First-principles data

When BiCoYLa2 [P4/mmm, No. 123] is calculated with r²SCAN+rVV10, the wavelength of the dip in R(λ) is 490 nm and the reflectance at the local minimum of the reflection spectrum is 42 %.

When BaAuIn [P-6m2, hexagonal] is calculated with r2SCAN meta-GGA, the wavelength of the dip in R(λ) is 410 nm and the reflectance at the local minimum of the reflection spectrum is 15 %.

When Ca<sub>3</sub>Cu<sub>2</sub>Ge<sub>4</sub> [C2/m, monoclinic] is calculated with r2SCAN meta-GGA, the wavelength of the dip in R(λ) is 570 nm and the reflectance at the local minimum of the reflection spectrum is 39 %.

We ran r2SCAN meta-GGA on ScMg<sub>2</sub>Zn<sub>9</sub> [R-3m, rhombohedral] and found that its wavelength of the dip in R(λ) is 690 nm and its reflectance at the local minimum of the reflection spectrum is 61 %.

When CaAuInGa [Cmc21] is calculated with r2SCAN meta-GGA, the wavelength of the dip in R(λ) is 740 nm and the reflectance at the local minimum of the reflection spectrum is 55 %.

We ran r2SCAN meta-GGA on Sr2Ag4Sn3Ge [P-4m2] and found that its wavelength of the dip in R(λ) is 490 nm and its reflectance at the local minimum of the reflection spectrum is 33 %.

We ran r²SCAN+rVV10 on CuGe<sub>2</sub>Te<sub>4</sub> [P-42m, tetragonal] and found that its wavelength of the dip in R(λ) is 490 nm and its reflectance at the local minimum of the reflection spectrum is 31 %.

We ran r²SCAN+rVV10 on Ni<sub>5</sub>Ga<sub>2</sub>Te<sub>4</sub> [P-3m1, trigonal] and found that its wavelength of the dip in R(λ) is 510 nm and its reflectance at the local minimum of the reflection spectrum is 47 %.

When Ba2AuGe3 [Fmmm] is calculated with r2SCAN meta-GGA, the wavelength of the dip in R(λ) is 420 nm and the reflectance at the local minimum of the reflection spectrum is 39 %.

We ran r2SCAN meta-GGA on CaRuAl<sub>4</sub> [Pmma, orthorhombic] and found that its wavelength of the dip in R(λ) is 730 nm and its reflectance at the local minimum of the reflection spectrum is 40 %.

We ran r2SCAN meta-GGA on CaIrPN [P4/nmm] and found that its wavelength of the dip in R(λ) is 440 nm and its reflectance at the local minimum of the reflection spectrum is 23 %.

We ran r2SCAN meta-GGA on La<sub>3</sub>Ga<sub>3</sub>Si<sub>2</sub> [Cmcm, orthorhombic] and found that its wavelength of the dip in R(λ) is 530 nm and its reflectance at the local minimum of the reflection spectrum is 44 %.